When Tl2PbHgCl6 [R3] is calculated with r2SCAN + spin-orbit coupling, the r2SCAN gap with the coupling is 2.04 eV.
We ran r2SCAN+rVV10 on NaRuH2Cl8 [C2/m] and found that its bulk over shear modulus is 1.74, its longitudinal sound speed is 2.91 km/s, its transverse sound speed is 1.66 km/s, its mean sound speed is 1.84 km/s, its Debye temperature is 195 K and its minimum lattice thermal conductivity is 0.44 W/(m K).
We ran DFT-r2SCAN on LaPdPtAl [P-6m2] and found that its energy of formation is -1.07 eV per atom.
When Ag5Zn4Al [P4/mmm] is calculated with DFT-r2SCAN, the permittivity at 633 nm (ε1) is -6.6 and the permittivity at 633 nm (ε2) is 14.
When SrMgAg4In2 [R-3m] is calculated with DFT-r2SCAN, the electrons per atom (filled shells, Ag 4d) is 9.8, the band centre from the Fermi level (filled shells, Ag 4d) is -5.24 eV, the electrons per atom (filled shells, In 5s) is 1.5, the band centre from the Fermi level (filled shells, In 5s) is -5.70 eV, the electrons per atom (filled shells, In 5p) is 3.0 and the band centre from the Fermi level (filled shells, In 5p) is -2.44 eV.
When Fe2Co3Al [P-3m1] is calculated with DFT-r2SCAN, the density is 7.66 g/cm³, the energy above competing phases is -1 meV/atom, the cohesive energy is 4.86 eV/atom and the states at Fermi level is 0.15 per eV per atom.
We ran DFT-PBEsol on strontium tin oxide [Imma] and found that its lowest optical phonon at the zone centre (negative if imaginary) is 79.05 cm⁻¹, its mean electronic relative permittivity is 4.469 and its long-wavelength refractive index (mean over directions) is 2.114.
We ran r2SCAN with independent particles and r2SCANh's gap, at long wavelengths on Mg7Be8InS16 [P1] (gap: own, wavelength: 589, thickness: 500) and found that its long-wave refractive index by independent particles is 2.23 and its long-wave birefringence by independent particles is 0.104.
We ran DFT-r2SCAN on CaAl2SiS6 [Cccm] and found that its bulk modulus is 33 GPa.
We ran r2SCAN+rVV10 with HSE06 band edges on R-3m CaCN2(01-12) on P63/mmc Mg3BN3(10-10) and found that its valence offset (film less substrate) is -0.783 eV and its conduction offset (film less substrate) is 1.49 eV.
We ran r2SCAN+rVV10 with HSE06 band edges on H_{i} in Ge3SeS2 [P2_1/m] and found that its transition level above valence band (+1/-1) is 0.40 eV and its transition level below conduction band (+1/-1) is 0.50 eV.
When NbSi3C4 [Amm2] (under an applied pressure of 6 GPa) is calculated with PET-OMAD-S (machine-learned potential), the volume is 11.0 Å³ per atom.
We ran DFT-r2SCAN on Ca4AgAl [P4/mmm] and found that its permittivity at 633 nm (ε1) is -9.1 and its permittivity at 633 nm (ε2) is 6.4.
When EuIr3Ge7 [R-3c] is calculated with DFT-r2SCAN, the resistivity times mean free path along worst axis is 82.1 ×10⁻¹⁶ Ω m².
We ran r2SCAN+rVV10 shifted to the HSE06 gap on Cs4CrS4 [P42/nmc] and found that its refractive index at long wavelengths is 1.98, its electronic permittivity is 3.93, its refractive index at 589 nm is 2.12, its birefringence at long wavelengths is 0.022, its birefringence at 589 nm is 0.046 and its onset of direct absorption at 1 per μm is 2.58 eV.
We ran DFT-r2SCAN on ScPd5 [Cmmm] and found that its unscreened plasma energy of free electrons is 4.68 eV, its least unscreened plasma energy over polarisations is 4.32 eV, its lowest plasmon is 8.74 eV, its sunlight absorbed by an opaque piece is 39 %, its daylight through a 10 nm film is 21 % and its width of hyperbolic range is 0.00 eV.